DFT results

crystal  symmetry  theory  remark  result
monoclinic CuAl₅  P2/m, no. 10  LDA  -  unit-cell volume (Z = 1) 89.45 Å³
Pb3Au2Hg2Sb4  P-3m1  r2SCAN  -  unit-cell volume 313.2 Å³; number of atoms in the cell 11
trigonal Sn₃C₂Ge  P3m1, no. 156  r2SCAN  -  unit-cell volume (12 atoms) 246.2 Å³
rhombohedral In₂SeS  R3m, no. 160  PBE+D3  -  unit-cell volume (hexagonal axes) 340.0 Å³; number of formula units Z 3
hexagonal MoMn₄Ru₃  P6̄m2, no. 187  r2SCAN  -  unit-cell volume 111.5 Å³; number of atoms in the cell 8
tetragonal PdIn₂  I4/mcm, no. 140  HSE06  -  unit-cell volume 247.6 Å³; number of atoms in the cell 12
hexagonal NbWS₄  P6̄m2, no. 187  rev-vdW-DF2  -  unit-cell volume 111.4 Å³; number of formula units Z 1
WMn2Ge  P4/mmm  SevenNet-0 (machine-learned potential)  doubtful: it relaxed to a cell whose proportions differ from the given one's by over 8%  unit-cell volume 52.73 Å³; number of atoms in the cell 4; volume per atom 13.18 Å³
orthorhombic Zr₂Pd  Fmmm, no. 69  EAM (force field)  -  unit-cell volume (12 atoms) 252.0 Å³
orthorhombic ScCoSiC  Pmc2₁, no. 26  r2SCAN+rVV10  -  unit-cell volume (24 atoms) 323.4 Å³
orthorhombic ReMoO₆  Pmm2, no. 25  MACE-MPA-0 (machine-learned potential)  -  unit-cell volume 112.4 Å³; number of atoms in the cell 8
trigonal Cd₃SeTe₂  P3m1, no. 156  PBE  -  unit-cell volume 204.2 Å³; number of formula units Z 1
WTiSe2Te2  P3m1  rev-vdW-DF2  -  unit-cell volume (Z = 1) 141.8 Å³; volume per atom 23.64 Å³
monoclinic MnP₄O₁₁  P2₁/c, no. 14  r2SCAN+U  -  unit-cell volume 887.7 Å³; number of atoms in the cell 64
PbCuPdSe3  P212121  r2SCAN  -  unit-cell volume (Z = 4) 555.6 Å³; volume per atom 23.15 Å³
Hf2Ti2CN3  R3m  PET-OMat-S (machine-learned potential)  -  unit-cell volume (hexagonal axes) 261.6 Å³; number of formula units Z 3